First-principles data

Within r2SCAN+rVV10, BeSi2O5 (Ccc2) is found to have a unit cell volume of 364.5 Å³, a number of atoms in the cell of 32 and a volume per atom of 11.39 Å³.
Within GGA-PBE, Fe2O4Sc (Imma) is found to have a volume of the unit cell (28 atoms) of 315.3 Å³ and a volume per atom of 11.26 Å³.
Within mBEEF, Al3CdPd12 (Im-3m) is found to have a unit-cell volume (32 atoms) of 467.7 Å³.
Within PET-OMat-S (machine-learned potential), Cr2S3 (chromic sulfide) (R-3) is found to have a unit cell volume (hexagonal axes, 30 atoms) of 511.5 Å³.
V4WGaC4 (P-6m2) was studied in r²SCAN, where its cell volume equals 104.2 Å³, its number of formula units Z equals 1 and its volume per atom equals 10.42 Å³.
N5Sc3Ti3 (C2/m) was studied in GGA-PBEsol, where its conventional cell volume (44 atoms) equals 488.8 Å³.
Nb3Ru5 (Cmmm) was studied in GGA-PBE, where its volume of the conventional unit cell (Z = 2) equals 246.9 Å³.
CoMnO5Sr2 (P4/mmm) was studied in GGA-PBE, where its conventional cell volume equals 113.0 Å³ and its number of formula units Z equals 1.
MgRbCl3 (Pm-3m) was studied in HSE06, where its cell volume equals 126.7 Å³ and its number of atoms in the cell equals 5.
Within r²SCAN, Nb2Mn4Si5 (Ibam) is found to have a unit cell volume of 582.6 Å³ and a number of atoms in the cell of 44.
Within r2SCAN+rVV10, CsZrPS5 (P-1) is found to have a cell volume V of 441.3 Å³, a number of atoms in the cell of 16 and a volume per atom of 27.58 Å³.
Within r2SCAN+U+rVV10, CuF12Os2 (P-1) is found to have a conventional cell volume (15 atoms) of 189.0 Å³.
Within LDA, Mg2TaN3 (Cmc21) is found to have a unit cell volume of 304.4 Å³ and a number of formula units Z of 4.
Ca2O6RuSc (Fm-3m) was studied in GGA-PBEsol (remark: not the ground state; doubtful), where its unit cell volume equals 483.1 Å³ and its number of atoms in the cell equals 40.
BaS2 (barium disulfide) (C2/c) was studied in PBE+D3, where its cell volume V equals 353.1 Å³, its number of formula units Z equals 4 and its volume per atom equals 29.43 Å³.
Within PET-OMat-S (machine-learned potential), AgGaTiZn (Pmmm) is found to have a unit cell volume (Z = 1) of 64.73 Å³.